{"compound": "Mn5SiB2", "space_group": "I4/mcm", "method": "r²SCAN", "50 K vibrational entropy [J/(mol K)]": 4.0, "100 K vibrational entropy [J/(mol K)]": 26.4, "200 K vibrational entropy [J/(mol K)]": 91.2, "298 K vibrational entropy [J/(mol K)]": 148.8, "600 K vibrational entropy [J/(mol K)]": 271.2, "1000 K vibrational entropy [J/(mol K)]": 369.6}
{"compound": "AuSn4 with Fe on 1 of 4 Au sites and Pb on 2 of 16 Sn sites", "method": "r²SCAN", "relative volume change upon formation from the pure elements [%]": -0.898, "formation energy [eV/atom]": -0.0289, "energy above competing phases [eV/atom]": 0.048}
{"compound": "KSn4(PO4)3", "space_group": "R3c, no. 161", "method": "r²SCAN", "50 K vibrational entropy [J/(mol K)]": 66, "100 K vibrational entropy [J/(mol K)]": 162, "200 K vibrational entropy [J/(mol K)]": 324, "298 K vibrational entropy [J/(mol K)]": 452, "600 K vibrational entropy [J/(mol K)]": 732, "1000 K vibrational entropy [J/(mol K)]": 968}
{"compound": "Co8Al", "space_group": "I4/mmm, no. 139", "system": "(001) surface plane, slab thickness = 3.5 Å", "method": "PBEsol+DMFT", "γel [mJ/(mol K²)]": 577.53}
{"compound": "Ca3Mg7Cu2", "space_group": "R-3m", "method": "r²SCAN", "energy above the convex hull [meV/atom]": 58, "E_coh [eV/atom]": 2.24, "density of states at the Fermi energy [per eV per atom]": 0.58, "bare Sommerfeld coefficient [mJ/(mol K²)]": 16.3, "calculated density [g/cm^3]": 2.34}
{"compound": "ZnC6H2O4N2·2H2O", "space_group": "P-1", "method": "r2SCAN+rVV10", "50 K vibrational entropy [J/(mol K)]": 21, "100 K vibrational entropy [J/(mol K)]": 69, "200 K vibrational entropy [J/(mol K)]": 164, "298 K vibrational entropy [J/(mol K)]": 248, "600 K vibrational entropy [J/(mol K)]": 458, "1000 K vibrational entropy [J/(mol K)]": 659}
{"compound": "Au-doped Ag5Zn8 (Au on 2/10 Ag sites)", "method": "r²SCAN", "relative volume change upon formation from the pure elements [%]": -0.836, "formation energy [eV/atom]": -0.0737, "energy above competing phases [eV/atom]": 0.0045}
{"compound": "NiPtTe2", "space_group": "P3m1, no. 156", "method": "r2SCAN+rVV10", "energy above the convex hull [meV/atom]": 119, "E_coh [eV/atom]": 4.21, "density of states at the Fermi energy [per eV per atom]": 0.60, "bare Sommerfeld coefficient [mJ/(mol K²)]": 5.68, "calculated density [g/cm^3]": 9.43, "E_form (SOC) [eV/atom]": -0.179}
{"compound": "AlCrMoO6", "space_group": "P42nm, no. 102", "method": "r2SCAN+U", "Cv(50 K) [J/(mol K)]": 9.0, "Cv(100 K) [J/(mol K)]": 42.3, "Cv(200 K) [J/(mol K)]": 113.4, "Cv(298 K) [J/(mol K)]": 156.6, "Cv(600 K) [J/(mol K)]": 203.4, "Cv(1000 K) [J/(mol K)]": 216.0}
{"compound": "PaPu2Zn6", "space_group": "R-3m", "method": "r²SCAN", "energy above the convex hull [meV/atom]": 0.0, "E_coh [eV/atom]": 2.70, "density of states at the Fermi energy [per eV per atom]": 0.41, "bare Sommerfeld coefficient [mJ/(mol K²)]": 8.64, "calculated density [g/cm^3]": 11.05, "E_form (SOC) [eV/atom]": -0.276}
{"compound": "ScTc2", "space_group": "Fd-3m, no. 227", "method": "r2SCAN, harmonic", "band-edge frequency ratio f_upper/f_lower of the first phononic bandgap calculated with r2SCAN (1 if no gap exists)": 1, "zero-point energy EZP from r2SCAN phonons [meV/atom]": 31.8, "r2SCAN vibrational entropy at 298 K [J/(mol K)]": 96.9}
{"compound": "FeRh4Ga3", "space_group": "P4/mmm, no. 123", "method": "r²SCAN", "energy above the convex hull [meV/atom]": 0.0, "E_coh [eV/atom]": 5.01, "density of states at the Fermi energy [per eV per atom]": 0.28, "bare Sommerfeld coefficient [mJ/(mol K²)]": 5.20, "calculated density [g/cm^3]": 10.44}